Within r2SCAN+rVV10, Sr2Au (space group C2/m) is found to have a unit cell volume (Z = 4) of 449.5 Å³.
La2Ni2I (space group P-1) was studied in DFT-r2SCAN, where its volume of the unit cell equals 132.2 Å³ and its number of formula units Z equals 1.
diamond-cubic Ge (space group Fd-3m) was studied in DFT-r2SCAN, where its volume of the conventional unit cell (8 atoms) equals 183.0 Å³.
Within DFT-r2SCAN, BIBO (space group Pca21) is found to have a volume of the unit cell (40 atoms) of 353.2 Å³ and a volume per atom of 8.830 Å³.